Calculated properties

At the PBEsol level, trigonal Hf6PtSn [No. 147] shows a density of states within about 0.4 eV of the Fermi level of 0.832 states/eV per atom and an energy relative to the Pm-3 order of -31.06 meV/atom. At the r²SCAN level, neutral Ca_Mg (site 3 of 3) in tetragonal CaMg5Sc4 [No. 123] (40-atom host supercell) shows a density of states within about 0.4 eV of the Fermi level of 0.979 states/eV per atom. At the AM05 level, In_Ge in Cu2Sb-type MnAlGe (1 of 8 replaced) shows a density of states within about 0.4 eV of the Fermi level of 0.480 states/eV per atom, a spin polarisation near the Fermi level of -9.54 %, a net spin moment of the cell of 16.6 μB and a largest spin moment on one atom of 2.130 μB. According to MGGAC, a neutral Mg-on-Pd antisite (next to 2 Mg, 8 Pd and 2 W) in MgWPd6 [P4/mmm] (32-atom cell) has a density of states within about 0.4 eV of the Fermi level of 0.537 states/eV per atom. At the r²SCAN level, neutral Pd_Pt (next to 4 Pd, 6 Pt and 2 V) in monoclinic VPt4Pd2 [No. 12] (28-atom host supercell) shows a density of states within about 0.4 eV of the Fermi level of 0.963 states/eV per atom. According to vdW-DF-cx, Cd_Al (4-fold site) in orthorhombic Ba7Al4Ge9 [No. 42] (1 of 8 replaced) has a density of states within about 0.4 eV of the Fermi level of 0.336 states/eV per atom. At the HLE17 level, trigonal W3PtS6Se2 [No. 156] (using the Zr3PtS6Se2 cell parameters) shows a density of states within about 0.4 eV of the Fermi level of 0.740 states/eV per atom. According to HISS, monoclinic ZrTiV10 [No. 12] has a density of states within about 0.4 eV of the Fermi level of 1.050 states/eV per atom. According to SCAN+rVV10, Ti2IrGe2 [P4/mnc] has a density of states within about 0.4 eV of the Fermi level of 0.623 states/eV per atom. According to WC, monoclinic Y6NiPdAg4 [No. 12] has a density of states within about 0.4 eV of the Fermi level of 0.733 states/eV per atom. At the r²SCAN level, Fe3Ni [Pm-3n] shows a density of states within about 0.4 eV of the Fermi level of 0.586 states/eV per atom, a spin polarisation near the Fermi level of -56.94 % and a largest spin moment on one atom of 2.840 μB. At the PBEsol level, cubic Fe2Rh6B [No. 225] shows a density of states within about 0.4 eV of the Fermi level of 0.915 states/eV per atom, a spin polarisation near the Fermi level of -6.38 % and a largest spin moment on one atom of 3.283 μB. At the MS-B86bl level, monoclinic Sn2Bi2Te3Se3 [No. 6] (SL with (m, n) = (1, 1)) shows a density of states within about 0.4 eV of the Fermi level of 0.389 states/eV per atom. At the r2SCAN+SOC level, tetragonal Mg5PtZn4 [No. 123] shows a density of states within about 0.4 eV of the Fermi level of 0.281 states/eV per atom. At the r2SCAN+rVV10 level, orthorhombic Sc2Zr3Ti3P4 [No. 25] shows a density of states within about 0.4 eV of the Fermi level of 0.662 states/eV per atom. According to r²SCAN, hexagonal Ba2Ag3In6 [No. 189] has a density of states within about 0.4 eV of the Fermi level of 0.455 states/eV per atom. At the PBEsol level, Ba3FeTa2O9 [P-3m1] shows a density of states within about 0.4 eV of the Fermi level of 0.198 states/eV per atom, a spin polarisation near the Fermi level of -99.96 %, a shear modulus (Hill average) of 78.66 GPa, a Young's modulus (Hill average) of 202.0 GPa, an elastic constant C11 of 268.2 GPa and an elastic constant C12 of 103.3 GPa. At the mBEEF level, HfZrTi2Nb2N6 [Amm2] shows a density of states within about 0.4 eV of the Fermi level of 0.402 states/eV per atom. According to r2SCAN+rVV10, orthorhombic SrAg2GeSi [No. 42] has a density of states within about 0.4 eV of the Fermi level of 0.300 states/eV per atom. At the PBEsol level, monoclinic La5In3 [No. 15] shows a density of states within about 0.4 eV of the Fermi level of 1.191 states/eV per atom. According to r²SCAN, trigonal Au3PdIn [No. 156] has a density of states within about 0.4 eV of the Fermi level of 0.328 states/eV per atom. At the TM level, tetragonal Hf2TaNbCr8 [No. 115] (SL with (m, n) = (1, 1)) shows a density of states within about 0.4 eV of the Fermi level of 0.720 states/eV per atom. According to PBEsol, trigonal MgZnPd6Cu4 [No. 164] (SL with (m, n) = (2, 2)) has a density of states within about 0.4 eV of the Fermi level of 0.273 states/eV per atom. According to LDA, neutral C_Al in trigonal WAlC2 [No. 156] (36-atom host supercell) has a density of states within about 0.4 eV of the Fermi level of 0.328 states/eV per atom.